Computed values

formula	space group	system	experimental value	method	remark	result
Cu3AgP4Se4	Pm	-	-	r2SCAN-L	doubtful: it includes the strain energy of another functional's geometry	excess enthalpy over a mechanical mixture of Pnma CuPSe and Pnma AgPSe 10.87 meV per atom
RbFe(CO3)2	R-3	-	-	r2SCAN+SOC	-	magnetocrystalline anisotropy energy per unit volume 0.026 MJ/m³; magnetic anisotropy energy (MAE) 0.021 meV per magnetic atom
Kr	P63/mmc	-	-	rVV10	-	volume 42 Å^3/atom
L21 Co2NbAl	-	(110)-oriented surface	-	DFT-r2SCAN	-	work function φ 4.5 eV
Cu2CdGeTeSe3	Cm	-	-	Boltzmann equation in r2SCAN+rVV10	-	relative coherence contribution to the lattice thermal conductivity at room temperature (BTE, r2SCAN) 2.69 %; κ_L,max/κ_L,min at room temperature (r2SCAN, BTE) 1.22; κ_lat along the lowest-conductivity axis (T = 300 K, BTE, r²SCAN) 3.30 W m⁻¹ K⁻¹; mean fractional phonon linewidth ⟨Γ/ω⟩ at room temperature from vdW-corrected r²SCAN 3.2 %; average lattice thermal conductivity at room temperature from the Boltzmann transport equation with r2SCAN 3.74 W m⁻¹ K⁻¹
BaPd2Zn3	P6/mmm	-	-	DFT-r2SCAN	-	G 26 GPa; elastic modulus 70 GPa
MgZrPd	P-62m	-	-	DFT-r2SCAN	-	single-crystal elastic constant C11 139 GPa; single-crystal elastic constant C12 90.1 GPa; single-crystal elastic constant C13 102 GPa; single-crystal elastic constant C33 114 GPa; single-crystal elastic constant C44 44.1 GPa
MgPd6Pt	Fm-3m	-	-	DFT-r2SCAN	-	imaginary dielectric function ε_2 (interband only) at 0.5 eV 110; imaginary dielectric function ε_2 (interband only) at 0.75 eV 60; imaginary dielectric function ε_2 (interband only) at 1 eV 41; imaginary dielectric function ε_2 (interband only) at 1.25 eV 29; imaginary dielectric function ε_2 (interband only) at 1.5 eV 19; imaginary dielectric function ε_2 (interband only) at 2 eV 13
Cs2UCl6	P-3m1	-	formation enthalpy -476.7 kcal/mol (298 K, solution calorimetry)	DFT-PBEsol	-	formation enthalpy -1.9 eV atom⁻¹
K2EuSiSe5	P21/c	-	-	r2SCAN+rVV10	-	single-crystal elastic constant C11 55.3 GPa; single-crystal elastic constant C12 13.2 GPa; single-crystal elastic constant C13 25.2 GPa; single-crystal elastic constant C22 54.3 GPa; single-crystal elastic constant C23 12.7 GPa; single-crystal elastic constant C33 49.9 GPa
NaCr2CmO8	I-4m2	-	-	DFT-r2SCAN	-	average Bader charge of Na 0.91 e; average Bader charge of Cr 2.20 e; mean net Bader charge per curium atom 2.26 e; average Bader charge of O -0.95 e
cubic LaMg2(110) covered by rhombohedral Ni3S2(10-11), lattice match 4	-	-	-	r2SCAN+rVV10	-	work of separation 2.32 J/m2; minimum distance across the interface d_min 2.43 angstrom; Φ(film) − Φ(substrate) 1.21 eV
BaMg2NiGa	P4/mmm	-	-	DFT-r2SCAN	-	g(E_F) 0.28 per eV per atom
R-3c Al2O3(0001) on Fm-3m Li2S(111)	-	-	-	r2SCAN+rVV10 with HSE06 band edges	-	VBO (film relative to the substrate) -1.21 eV; CBO (film relative to the substrate) 2.66 eV
CuCd2GaTe4	I-4	-	-	r2SCAN+rVV10	-	G 19 GPa; elastic modulus 51 GPa
arsenopyrite-type RhP2	-	600 K	-	DFT-r2SCAN	-	a-axis lattice thermal conductivity 18 W m⁻¹ K⁻¹; lattice thermal conductivity along the b axis 21 W m⁻¹ K⁻¹; lattice part of the thermal conductivity along c 20 W m⁻¹ K⁻¹